{"compound": "BiF3", "space_group": "Pnma", "method": "r2SCAN meta-GGA", "11 component of the elastic stiffness tensor in Voigt notation [GPa]": 137, "12 component of the elastic stiffness tensor in Voigt notation [GPa]": 79.3, "13 component of the elastic stiffness tensor in Voigt notation [GPa]": 47.7, "22 component of the elastic stiffness tensor in Voigt notation [GPa]": 195, "23 component of the elastic stiffness tensor in Voigt notation [GPa]": 55.0, "33 component of the elastic stiffness tensor in Voigt notation [GPa]": 42.5}
{"compound": "SrCa2Al2Ge2", "space_group": "Immm, #71", "method": "r2SCAN meta-GGA", "11 component of the elastic stiffness tensor in Voigt notation [GPa]": 126, "12 component of the elastic stiffness tensor in Voigt notation [GPa]": 15.9, "13 component of the elastic stiffness tensor in Voigt notation [GPa]": 24.8, "22 component of the elastic stiffness tensor in Voigt notation [GPa]": 82.0, "23 component of the elastic stiffness tensor in Voigt notation [GPa]": 24.4, "33 component of the elastic stiffness tensor in Voigt notation [GPa]": 114}
{"compound": "V7Se12", "space_group": "C2/m, #12", "method": "r²SCAN+rVV10", "44 component of the elastic stiffness tensor in Voigt notation [GPa]": 16.5, "55 component of the elastic stiffness tensor in Voigt notation [GPa]": 14.0, "66 component of the elastic stiffness tensor in Voigt notation [GPa]": 49.9, "15 component of the elastic stiffness tensor in Voigt notation [GPa]": 1.1, "25 component of the elastic stiffness tensor in Voigt notation [GPa]": -0.8, "35 component of the elastic stiffness tensor in Voigt notation [GPa]": 0.2}
{"compound": "Ca2Pd7ZnP3", "space_group": "I-4m2, #119", "method": "r2SCAN meta-GGA", "11 component of the elastic stiffness tensor in Voigt notation [GPa]": 190, "12 component of the elastic stiffness tensor in Voigt notation [GPa]": 83.5, "13 component of the elastic stiffness tensor in Voigt notation [GPa]": 106, "33 component of the elastic stiffness tensor in Voigt notation [GPa]": 195, "44 component of the elastic stiffness tensor in Voigt notation [GPa]": 44.9, "66 component of the elastic stiffness tensor in Voigt notation [GPa]": 34.6}
{"compound": "Zr3Ni2Si4", "space_group": "C2/m, #12", "method": "r2SCAN meta-GGA", "44 component of the elastic stiffness tensor in Voigt notation [GPa]": 105, "55 component of the elastic stiffness tensor in Voigt notation [GPa]": 78.2, "66 component of the elastic stiffness tensor in Voigt notation [GPa]": 115, "15 component of the elastic stiffness tensor in Voigt notation [GPa]": -17.2, "25 component of the elastic stiffness tensor in Voigt notation [GPa]": 2.2, "35 component of the elastic stiffness tensor in Voigt notation [GPa]": -10.9}
{"compound": "C10H5Cl2NO2", "space_group": "P-1, #2", "method": "r²SCAN+rVV10", "44 component of the elastic stiffness tensor in Voigt notation [GPa]": 9.0, "55 component of the elastic stiffness tensor in Voigt notation [GPa]": 8.1, "66 component of the elastic stiffness tensor in Voigt notation [GPa]": 7.2, "14 component of the elastic stiffness tensor in Voigt notation [GPa]": 0.6, "15 component of the elastic stiffness tensor in Voigt notation [GPa]": 0.5, "16 component of the elastic stiffness tensor in Voigt notation [GPa]": -1.1}
{"compound": "Y5NiRu4", "space_group": "P4/mmm, #123", "method": "r2SCAN meta-GGA", "11 component of the elastic stiffness tensor in Voigt notation [GPa]": 209, "12 component of the elastic stiffness tensor in Voigt notation [GPa]": 63.9, "13 component of the elastic stiffness tensor in Voigt notation [GPa]": 66.4, "33 component of the elastic stiffness tensor in Voigt notation [GPa]": 199, "44 component of the elastic stiffness tensor in Voigt notation [GPa]": 38.5, "66 component of the elastic stiffness tensor in Voigt notation [GPa]": 38.7}
{"compound": "RbErP2O7", "space_group": "P21/c", "method": "r2SCAN meta-GGA", "44 component of the elastic stiffness tensor in Voigt notation [GPa]": 17.3, "55 component of the elastic stiffness tensor in Voigt notation [GPa]": 18.5, "66 component of the elastic stiffness tensor in Voigt notation [GPa]": 53.1, "15 component of the elastic stiffness tensor in Voigt notation [GPa]": 7.8, "25 component of the elastic stiffness tensor in Voigt notation [GPa]": 6.2, "35 component of the elastic stiffness tensor in Voigt notation [GPa]": -4.5}
{"compound": "Zr4SnAsN2", "space_group": "P-6m2, #187", "method": "r2SCAN meta-GGA", "11 component of the elastic stiffness tensor in Voigt notation [GPa]": 251, "12 component of the elastic stiffness tensor in Voigt notation [GPa]": 101, "13 component of the elastic stiffness tensor in Voigt notation [GPa]": 114, "33 component of the elastic stiffness tensor in Voigt notation [GPa]": 287, "44 component of the elastic stiffness tensor in Voigt notation [GPa]": 113}
{"compound": "V4ZnC2As", "space_group": "P-6m2, #187", "method": "r2SCAN meta-GGA", "11 component of the elastic stiffness tensor in Voigt notation [GPa]": 341, "12 component of the elastic stiffness tensor in Voigt notation [GPa]": 86.5, "13 component of the elastic stiffness tensor in Voigt notation [GPa]": 123, "33 component of the elastic stiffness tensor in Voigt notation [GPa]": 291, "44 component of the elastic stiffness tensor in Voigt notation [GPa]": 134}
{"compound": "C11H16ClNO2", "space_group": "P-1, #2", "method": "r²SCAN+rVV10", "11 component of the elastic stiffness tensor in Voigt notation [GPa]": 21.2, "12 component of the elastic stiffness tensor in Voigt notation [GPa]": 12.1, "13 component of the elastic stiffness tensor in Voigt notation [GPa]": 11.2, "22 component of the elastic stiffness tensor in Voigt notation [GPa]": 23.5, "23 component of the elastic stiffness tensor in Voigt notation [GPa]": 15.7, "33 component of the elastic stiffness tensor in Voigt notation [GPa]": 21.5}
{"compound": "SrAgW2O8", "space_group": "P-1", "method": "r2SCAN meta-GGA", "11 component of the elastic stiffness tensor in Voigt notation [GPa]": 170, "12 component of the elastic stiffness tensor in Voigt notation [GPa]": 82.5, "13 component of the elastic stiffness tensor in Voigt notation [GPa]": 45.8, "22 component of the elastic stiffness tensor in Voigt notation [GPa]": 183, "23 component of the elastic stiffness tensor in Voigt notation [GPa]": 54.9, "33 component of the elastic stiffness tensor in Voigt notation [GPa]": 58.9}
{"compound": "MnRh6Cu", "space_group": "P4/mmm, #123", "method": "r2SCAN meta-GGA", "11 component of the elastic stiffness tensor in Voigt notation [GPa]": 325, "12 component of the elastic stiffness tensor in Voigt notation [GPa]": 184, "13 component of the elastic stiffness tensor in Voigt notation [GPa]": 183, "33 component of the elastic stiffness tensor in Voigt notation [GPa]": 322, "44 component of the elastic stiffness tensor in Voigt notation [GPa]": 142, "66 component of the elastic stiffness tensor in Voigt notation [GPa]": 142}
{"compound": "kingite (Al3(PO4)2F3·7H2O)", "method": "r²SCAN+rVV10", "11 component of the elastic stiffness tensor in Voigt notation [GPa]": 105, "12 component of the elastic stiffness tensor in Voigt notation [GPa]": 29.1, "13 component of the elastic stiffness tensor in Voigt notation [GPa]": 48.1, "22 component of the elastic stiffness tensor in Voigt notation [GPa]": 77.2, "23 component of the elastic stiffness tensor in Voigt notation [GPa]": 35.7, "33 component of the elastic stiffness tensor in Voigt notation [GPa]": 141}
{"compound": "Bi2Te2O5(TeO3)2", "space_group": "P21/c", "method": "r2SCAN meta-GGA", "11 component of the elastic stiffness tensor in Voigt notation [GPa]": 86.4, "12 component of the elastic stiffness tensor in Voigt notation [GPa]": 27.7, "13 component of the elastic stiffness tensor in Voigt notation [GPa]": 15.5, "22 component of the elastic stiffness tensor in Voigt notation [GPa]": 77.2, "23 component of the elastic stiffness tensor in Voigt notation [GPa]": 23.0, "33 component of the elastic stiffness tensor in Voigt notation [GPa]": 73.9}
{"compound": "C7H5NO5Sr", "space_group": "P-1, #2", "method": "r²SCAN+rVV10", "11 component of the elastic stiffness tensor in Voigt notation [GPa]": 57.0, "12 component of the elastic stiffness tensor in Voigt notation [GPa]": 32.8, "13 component of the elastic stiffness tensor in Voigt notation [GPa]": 29.0, "22 component of the elastic stiffness tensor in Voigt notation [GPa]": 46.9, "23 component of the elastic stiffness tensor in Voigt notation [GPa]": 22.0, "33 component of the elastic stiffness tensor in Voigt notation [GPa]": 125}
{"compound": "ordered Sr0.5Ca0.5Mg", "space_group": "P4/mmm, #123", "method": "r2SCAN meta-GGA", "11 component of the elastic stiffness tensor in Voigt notation [GPa]": 31.3, "12 component of the elastic stiffness tensor in Voigt notation [GPa]": 20.1, "13 component of the elastic stiffness tensor in Voigt notation [GPa]": 18.3, "33 component of the elastic stiffness tensor in Voigt notation [GPa]": 34.0, "44 component of the elastic stiffness tensor in Voigt notation [GPa]": 23.0, "66 component of the elastic stiffness tensor in Voigt notation [GPa]": 25.2}
{"compound": "Ti5MnIr6", "space_group": "P2/m", "method": "r2SCAN meta-GGA", "44 component of the elastic stiffness tensor in Voigt notation [GPa]": 82.4, "55 component of the elastic stiffness tensor in Voigt notation [GPa]": 99.0, "66 component of the elastic stiffness tensor in Voigt notation [GPa]": 90.2, "15 component of the elastic stiffness tensor in Voigt notation [GPa]": -11.9, "25 component of the elastic stiffness tensor in Voigt notation [GPa]": 29.3, "35 component of the elastic stiffness tensor in Voigt notation [GPa]": -7.5}
{"compound": "Y6ZnSe5", "space_group": "C2/m", "method": "r2SCAN meta-GGA", "46 component of the elastic stiffness tensor in Voigt notation [GPa]": 19.9}
{"compound": "Ca2Ru12P7", "space_group": "P-6", "method": "r2SCAN meta-GGA", "11 component of the elastic stiffness tensor in Voigt notation [GPa]": 342, "12 component of the elastic stiffness tensor in Voigt notation [GPa]": 193, "13 component of the elastic stiffness tensor in Voigt notation [GPa]": 152, "33 component of the elastic stiffness tensor in Voigt notation [GPa]": 315, "44 component of the elastic stiffness tensor in Voigt notation [GPa]": 130}
{"compound": "C2H2CaO4", "space_group": "P43212", "method": "r²SCAN+rVV10 and r²SCAN", "11 component of the elastic stiffness tensor in Voigt notation [GPa]": 115, "12 component of the elastic stiffness tensor in Voigt notation [GPa]": 10.8, "13 component of the elastic stiffness tensor in Voigt notation [GPa]": 21.1, "33 component of the elastic stiffness tensor in Voigt notation [GPa]": 37.1, "44 component of the elastic stiffness tensor in Voigt notation [GPa]": 7.1, "66 component of the elastic stiffness tensor in Voigt notation [GPa]": 3.7}
{"compound": "La3Cu3Sb4", "space_group": "I-43d, #220", "method": "r2SCAN meta-GGA", "11 component of the elastic stiffness tensor in Voigt notation [GPa]": 141, "12 component of the elastic stiffness tensor in Voigt notation [GPa]": 40.4, "44 component of the elastic stiffness tensor in Voigt notation [GPa]": 48.3}
{"compound": "EuPdH3", "space_group": "Pm-3m, #221", "method": "r2SCAN meta-GGA", "11 component of the elastic stiffness tensor in Voigt notation [GPa]": 146, "12 component of the elastic stiffness tensor in Voigt notation [GPa]": 70.2, "44 component of the elastic stiffness tensor in Voigt notation [GPa]": 42.3}
{"compound": "La3Ga5SiO14", "space_group": "P3, #143", "method": "r2SCAN meta-GGA", "11 component of the elastic stiffness tensor in Voigt notation [GPa]": 132, "12 component of the elastic stiffness tensor in Voigt notation [GPa]": 61.9, "13 component of the elastic stiffness tensor in Voigt notation [GPa]": 56.5, "33 component of the elastic stiffness tensor in Voigt notation [GPa]": 222, "44 component of the elastic stiffness tensor in Voigt notation [GPa]": 49.4, "14 component of the elastic stiffness tensor in Voigt notation [GPa]": 11.9}